1. AtBr₄Cs₅ (Immm, orthorhombic): r2SCAN shifted to the HSE06 gap + SOC direct optical absorption onset E_onset at 1 μm⁻¹ 4.10 eV, calculated offset of the absorption onset above the band gap 0.26 eV, direct optical absorption onset E_onset at 10 μm⁻¹ 5.16 eV, linear absorption coefficient (direct transitions, 589 nm) 0.00 per μm, η_max of an ideal 0.5 μm thick solar cell (direct transitions only) 0.1 %
2. Ga₂GeN₄Zn (I4̄2m, tetragonal): r2SCAN shifted to the HSE06 gap direct optical absorption onset E_onset at 1 μm⁻¹ 3.06 eV, calculated offset of the absorption onset above the band gap 0.06 eV, direct optical absorption onset E_onset at 10 μm⁻¹ 4.05 eV, linear absorption coefficient (direct transitions, 589 nm) 0.00 per μm, η_max of an ideal 0.5 μm thick solar cell (direct transitions only) 4.0 %
3. BiCl₆Li₂Rb (R3̄, rhombohedral): r2SCAN+rVV10 shifted to the HSE06 gap direct optical absorption onset E_onset at 1 μm⁻¹ 4.81 eV, calculated offset of the absorption onset above the band gap 0.03 eV, direct optical absorption onset E_onset at 10 μm⁻¹ 4.98 eV, linear absorption coefficient (direct transitions, 589 nm) 0.00 per μm, η_max of an ideal 0.5 μm thick solar cell (direct transitions only) 0.0 %
4. Ba₂Cr₂CsF₁₁ (I4/mmm, tetragonal): r2SCAN+U shifted to the HSE06 gap direct optical absorption onset E_onset at 1 μm⁻¹ 6.88 eV, calculated offset of the absorption onset above the band gap 0.99 eV, direct optical absorption onset E_onset at 10 μm⁻¹ 6.91 eV, linear absorption coefficient (direct transitions, 589 nm) 0.00 per μm, η_max of an ideal 0.5 μm thick solar cell (direct transitions only) 0.0 %
5. K₂O₂Pt (Immm, orthorhombic): r2SCAN shifted to the HSE06 gap direct optical absorption onset E_onset at 1 μm⁻¹ 4.36 eV, calculated offset of the absorption onset above the band gap 0.81 eV, direct optical absorption onset E_onset at 10 μm⁻¹ 4.72 eV, linear absorption coefficient (direct transitions, 589 nm) 0.00 per μm, η_max of an ideal 0.5 μm thick solar cell (direct transitions only) 0.1 %
6. AsCaCl₆K (P312, trigonal): r2SCAN+rVV10 shifted to the HSE06 gap direct optical absorption onset E_onset at 1 μm⁻¹ 4.50 eV, calculated offset of the absorption onset above the band gap 0.02 eV, direct optical absorption onset E_onset at 10 μm⁻¹ 4.57 eV, linear absorption coefficient (direct transitions, 589 nm) 0.00 per μm, η_max of an ideal 0.5 μm thick solar cell (direct transitions only) 0.0 %
7. AcAg₂F₈Na (I422, tetragonal): r2SCAN shifted to the HSE06 gap direct optical absorption onset E_onset at 1 μm⁻¹ 3.20 eV, calculated offset of the absorption onset above the band gap 0.08 eV, direct optical absorption onset E_onset at 10 μm⁻¹ 3.20 eV, linear absorption coefficient (direct transitions, 589 nm) 0.00 per μm, η_max of an ideal 0.5 μm thick solar cell (direct transitions only) 0.7 %
8. KNa₂O₁₅Si₆Y (Imma, orthorhombic): r2SCAN shifted to the HSE06 gap direct optical absorption onset E_onset at 1 μm⁻¹ 7.33 eV, calculated offset of the absorption onset above the band gap 0.62 eV, direct optical absorption onset E_onset at 10 μm⁻¹ 8.67 eV, linear absorption coefficient (direct transitions, 589 nm) 0.00 per μm, η_max of an ideal 0.5 μm thick solar cell (direct transitions only) 0.0 %
9. C₁₀H₆CrO₅ (P1̄, triclinic): r2SCAN+rVV10 shifted to the HSE06 gap direct optical absorption onset E_onset at 1 μm⁻¹ 3.39 eV, calculated offset of the absorption onset above the band gap 0.02 eV, direct optical absorption onset E_onset at 10 μm⁻¹ 3.51 eV, linear absorption coefficient (direct transitions, 589 nm) 0.00 per μm, η_max of an ideal 0.5 μm thick solar cell (direct transitions only) 1.7 %
10. BiCa₂Cl₈Na (P2/m, monoclinic): r2SCAN shifted to the HSE06 gap + SOC direct optical absorption onset E_onset at 1 μm⁻¹ 3.71 eV, calculated offset of the absorption onset above the band gap 0.06 eV, direct optical absorption onset E_onset at 10 μm⁻¹ 3.76 eV, linear absorption coefficient (direct transitions, 589 nm) 0.00 per μm, η_max of an ideal 0.5 μm thick solar cell (direct transitions only) 0.5 %
11. C₉H₁₃NO₃S₂ (Pmn2₁, orthorhombic): r2SCAN+rVV10 shifted to the HSE06 gap direct optical absorption onset E_onset at 1 μm⁻¹ 5.15 eV, calculated offset of the absorption onset above the band gap 0.60 eV, direct optical absorption onset E_onset at 10 μm⁻¹ 5.31 eV, linear absorption coefficient (direct transitions, 589 nm) 0.00 per μm, η_max of an ideal 0.5 μm thick solar cell (direct transitions only) 0.0 %
12. Ba₂KO₅Pa (Immm, orthorhombic): r2SCAN shifted to the HSE06 gap direct optical absorption onset E_onset at 1 μm⁻¹ 5.07 eV, calculated offset of the absorption onset above the band gap 0.73 eV, direct optical absorption onset E_onset at 10 μm⁻¹ 5.75 eV, linear absorption coefficient (direct transitions, 589 nm) 0.00 per μm, η_max of an ideal 0.5 μm thick solar cell (direct transitions only) 0.0 %
13. Sr2SeS (R-3m): r2SCAN+rVV10 shifted to the HSE06 gap direct optical absorption onset E_onset at 1 μm⁻¹ 3.74 eV, calculated offset of the absorption onset above the band gap 0.58 eV, direct optical absorption onset E_onset at 10 μm⁻¹ 3.92 eV, linear absorption coefficient (direct transitions, 589 nm) 0.00 per μm, η_max of an ideal 0.5 μm thick solar cell (direct transitions only) 0.3 %
14. La₃NpO₈ (Cmcm, orthorhombic): r2SCAN shifted to the HSE06 gap direct optical absorption onset E_onset at 1 μm⁻¹ 2.99 eV, calculated offset of the absorption onset above the band gap 0.18 eV, direct optical absorption onset E_onset at 10 μm⁻¹ 4.03 eV, linear absorption coefficient (direct transitions, 589 nm) 0.00 per μm, η_max of an ideal 0.5 μm thick solar cell (direct transitions only) 4.2 %
15. La2CrO5 (Pnma): r2SCAN+U shifted to the HSE06 gap direct optical absorption onset E_onset at 1 μm⁻¹ 3.26 eV, calculated offset of the absorption onset above the band gap 0.08 eV, direct optical absorption onset E_onset at 10 μm⁻¹ 4.25 eV, linear absorption coefficient (direct transitions, 589 nm) 0.00 per μm, η_max of an ideal 0.5 μm thick solar cell (direct transitions only) 1.7 %
16. AgFrS₃Th (Cmcm, orthorhombic): r2SCAN+rVV10 shifted to the HSE06 gap direct optical absorption onset E_onset at 1 μm⁻¹ 3.59 eV, calculated offset of the absorption onset above the band gap 0.30 eV, direct optical absorption onset E_onset at 10 μm⁻¹ 3.92 eV, linear absorption coefficient (direct transitions, 589 nm) 0.00 per μm, η_max of an ideal 0.5 μm thick solar cell (direct transitions only) 1.1 %
17. C₁₈H₂₄O₂ (P1̄, triclinic): r2SCAN+rVV10 shifted to the HSE06 gap direct optical absorption onset E_onset at 1 μm⁻¹ 3.67 eV, calculated offset of the absorption onset above the band gap 0.04 eV, direct optical absorption onset E_onset at 10 μm⁻¹ 3.73 eV, linear absorption coefficient (direct transitions, 589 nm) 0.00 per μm, η_max of an ideal 0.5 μm thick solar cell (direct transitions only) 0.6 %
18. Mn₃O₈Ta₂ (I4₁/a, tetragonal): r2SCAN+U shifted to the HSE06 gap direct optical absorption onset E_onset at 1 μm⁻¹ 3.88 eV, calculated offset of the absorption onset above the band gap 0.03 eV, direct optical absorption onset E_onset at 10 μm⁻¹ 4.32 eV, linear absorption coefficient (direct transitions, 589 nm) 0.00 per μm, η_max of an ideal 0.5 μm thick solar cell (direct transitions only) 0.1 %
19. C₁₆H₃₆N₄NiO₄P₂S₄ (P1̄, triclinic): r2SCAN+rVV10 shifted to the HSE06 gap direct optical absorption onset E_onset at 1 μm⁻¹ 4.47 eV, calculated offset of the absorption onset above the band gap 1.08 eV, direct optical absorption onset E_onset at 10 μm⁻¹ 5.01 eV, linear absorption coefficient (direct transitions, 589 nm) 0.00 per μm, η_max of an ideal 0.5 μm thick solar cell (direct transitions only) 0.1 %
20. CsAgPb2Cl6 (P1): r2SCAN shifted to the HSE06 gap + SOC direct optical absorption onset E_onset at 1 μm⁻¹ 2.86 eV, calculated offset of the absorption onset above the band gap 0.12 eV, direct optical absorption onset E_onset at 10 μm⁻¹ 3.46 eV, linear absorption coefficient (direct transitions, 589 nm) 0.00 per μm, η_max of an ideal 0.5 μm thick solar cell (direct transitions only) 5.6 %
21. Cs3TiF8 (Cmcm): r2SCAN shifted to the HSE06 gap direct optical absorption onset E_onset at 1 μm⁻¹ 4.73 eV, calculated offset of the absorption onset above the band gap 0.32 eV, direct optical absorption onset E_onset at 10 μm⁻¹ 5.06 eV, linear absorption coefficient (direct transitions, 589 nm) 0.00 per μm, η_max of an ideal 0.5 μm thick solar cell (direct transitions only) 0.0 %
22. F₈Ga₂InTl (P3̄m1, trigonal): r2SCAN shifted to the HSE06 gap direct optical absorption onset E_onset at 1 μm⁻¹ 4.34 eV, calculated offset of the absorption onset above the band gap 0.03 eV, direct optical absorption onset E_onset at 10 μm⁻¹ 4.57 eV, linear absorption coefficient (direct transitions, 589 nm) 0.00 per μm, η_max of an ideal 0.5 μm thick solar cell (direct transitions only) 0.0 %
23. Cl₄LiSrTl (P2₁/m, monoclinic): r2SCAN+rVV10 shifted to the HSE06 gap direct optical absorption onset E_onset at 1 μm⁻¹ 5.66 eV, calculated offset of the absorption onset above the band gap 0.22 eV, direct optical absorption onset E_onset at 10 μm⁻¹ 5.85 eV, linear absorption coefficient (direct transitions, 589 nm) 0.00 per μm, η_max of an ideal 0.5 μm thick solar cell (direct transitions only) 0.0 %
24. cobalt(III) oxide (Pbcn, orthorhombic): r2SCAN+U shifted to the HSE06 gap direct optical absorption onset E_onset at 1 μm⁻¹ 3.72 eV, calculated offset of the absorption onset above the band gap 0.12 eV, direct optical absorption onset E_onset at 10 μm⁻¹ 3.86 eV, linear absorption coefficient (direct transitions, 589 nm) 0.00 per μm, η_max of an ideal 0.5 μm thick solar cell (direct transitions only) 0.6 %
25. RbF·H₂O (Pnma, orthorhombic): r2SCAN shifted to the HSE06 gap direct optical absorption onset E_onset at 1 μm⁻¹ 7.79 eV, calculated offset of the absorption onset above the band gap 0.29 eV, direct optical absorption onset E_onset at 10 μm⁻¹ 8.72 eV, linear absorption coefficient (direct transitions, 589 nm) 0.00 per μm, η_max of an ideal 0.5 μm thick solar cell (direct transitions only) 0.0 %
26. RbPaOSe2 (P21/m): r2SCAN+rVV10 shifted to the HSE06 gap direct optical absorption onset E_onset at 1 μm⁻¹ 3.21 eV, calculated offset of the absorption onset above the band gap 0.09 eV, direct optical absorption onset E_onset at 10 μm⁻¹ 3.28 eV, linear absorption coefficient (direct transitions, 589 nm) 0.00 per μm, η_max of an ideal 0.5 μm thick solar cell (direct transitions only) 2.9 %
27. FIRb₂ (P4/nmm, tetragonal): r2SCAN shifted to the HSE06 gap + SOC direct optical absorption onset E_onset at 1 μm⁻¹ 4.97 eV, calculated offset of the absorption onset above the band gap 0.04 eV, direct optical absorption onset E_onset at 10 μm⁻¹ 5.79 eV, linear absorption coefficient (direct transitions, 589 nm) 0.00 per μm, η_max of an ideal 0.5 μm thick solar cell (direct transitions only) 0.0 %
28. AgCl₆NaNp (P3̄1c, trigonal): r2SCAN+rVV10 shifted to the HSE06 gap direct optical absorption onset E_onset at 1 μm⁻¹ 3.13 eV, calculated offset of the absorption onset above the band gap 0.05 eV, direct optical absorption onset E_onset at 10 μm⁻¹ 3.74 eV, linear absorption coefficient (direct transitions, 589 nm) 0.00 per μm, η_max of an ideal 0.5 μm thick solar cell (direct transitions only) 3.2 %
29. O₅Sr₂W (Pnma, orthorhombic): r2SCAN shifted to the HSE06 gap direct optical absorption onset E_onset at 1 μm⁻¹ 4.43 eV, calculated offset of the absorption onset above the band gap 0.07 eV, direct optical absorption onset E_onset at 10 μm⁻¹ 4.92 eV, linear absorption coefficient (direct transitions, 589 nm) 0.00 per μm, η_max of an ideal 0.5 μm thick solar cell (direct transitions only) 0.0 %
30. α-AlLiO₄Si (R3, rhombohedral): r2SCAN shifted to the HSE06 gap direct optical absorption onset E_onset at 1 μm⁻¹ 7.61 eV, calculated offset of the absorption onset above the band gap 0.58 eV, direct optical absorption onset E_onset at 10 μm⁻¹ 8.47 eV, linear absorption coefficient (direct transitions, 589 nm) 0.00 per μm, η_max of an ideal 0.5 μm thick solar cell (direct transitions only) 0.0 %
31. PuRbS₄Si (P1̄, triclinic): r2SCAN+rVV10 shifted to the HSE06 gap direct optical absorption onset E_onset at 1 μm⁻¹ 2.92 eV, calculated offset of the absorption onset above the band gap 0.02 eV, direct optical absorption onset E_onset at 10 μm⁻¹ 4.58 eV, linear absorption coefficient (direct transitions, 589 nm) 0.00 per μm, η_max of an ideal 0.5 μm thick solar cell (direct transitions only) 5.3 %
32. BrCdI (P3m1, trigonal): r2SCAN+rVV10 shifted to the HSE06 gap direct optical absorption onset E_onset at 1 μm⁻¹ 3.41 eV, calculated offset of the absorption onset above the band gap 0.23 eV, direct optical absorption onset E_onset at 10 μm⁻¹ 4.12 eV, linear absorption coefficient (direct transitions, 589 nm) 0.00 per μm, η_max of an ideal 0.5 μm thick solar cell (direct transitions only) 1.7 %